Simulation summary

MgCu2 (space group Fd-3m), (110) surface, ending in MgCu over Cu
functional: r²SCAN
work function: 3.92 eV

monoclinic KScBr4 (space group C2/c)
functional: r²SCAN+rVV10
quadrupole coupling size (Sc): 6.98 MHz
highest NQR line (Sc): 1.46 MHz

trigonal BaFeRhO6 (space group P312), temp. 600 K
functional: r²SCAN+U
median speed (heat carriers along the worst direction): 1.9 km/s
median lifetime (heat carriers along the worst direction): 5.9 ps

tetragonal Cd5S2SeTe2 (space group I-4m2)
functional: GGA-PBEsol
lowest optical phonon at the zone centre (negative if imaginary): 27.65 cm⁻¹
mean lattice thermal conductivity at 300 K: 3.717 W/(m K)
lattice thermal conductivity across the c axis at 300 K: 4.269 W/(m K)
mean lattice thermal conductivity at 300 K with a single isotope of each element: 3.776 W/(m K)

tetragonal double perovskite Sr2GaSbO6, (103) slab
functional: r²SCAN+rVV10
remark: may be polar
surface energy: 1.62 J/m2

Sc on diamond(001)
functional: r²SCAN with HSE06 band edges
remark: this method failed its lab check
electron barrier: 3.56 eV
hole barrier: 1.74 eV

triclinic C6H7FO3 (space group P1), 2 GPa
functional: HSE06+D3
longest distance from C to its first shell of neighbours: 1.088 Å
change in volume: -9.217 %

I41/a CaWO4(001) on C2/c BiVO4(010)
functional: r²SCAN+rVV10 with HSE06 band edges
valence offset (film less substrate): -1.18 eV
conduction offset (film less substrate): 1.26 eV

monoclinic yttrium carbodiimide (space group C2/m), copper interstitial, growth conditions giving the lowest defect formation energy
functional: r²SCAN with HSE06 band edges
formation energy with Fermi level at valence band top (charge +2): -0.68 eV
formation energy with Fermi level at valence band top (charge +1): -0.25 eV
formation energy with Fermi level at valence band top (charge 0): 2.40 eV
formation energy with Fermi level at valence band top (charge -1): 5.44 eV

Ta3Ir/amorphous HfO2 gate stack
functional: r²SCAN
remark: a learned potential made the glass
work function of the parted electrode: 3.969 eV
unrelaxed work of separation: 3.408 J/m²

tetragonal TaNi (space group P4/mmm)
functional: optB88-vdW
lowest optical phonon at the zone centre (negative if imaginary): 159.6 cm⁻¹

A15 Mo3Sn (space group Pm-3n)
functional: r²SCAN
phonon-limited resistivity at 300 K: 18.0 μΩ cm

triclinic NiCr2Ti3(PO4)6 (space group P1)
functional: r²SCAN+U
site moments (Ni): 1.73 μB

monoclinic Sr3MgGe2O8 (space group C2/c), temp. 300 K
functional: r²SCAN
cubic forces at classical thermal displacements percent of harmonic: 16
four phonon percent of heat carrying phonons scattering: 18
tunnelling percent of conductivity: 41

wurtzite AlN (space group P63mc), B on Al's site next to Ga on Al's site
functional: PBE0
transition level above valence band (+1/0): 0.91 eV

orthorhombic Pb2ZnS2Se (space group Cmc21), biaxial ε∥ = -0.5%, (001) plane
functional: GLLB-SC
calculated smallest direct gap: 2.562 eV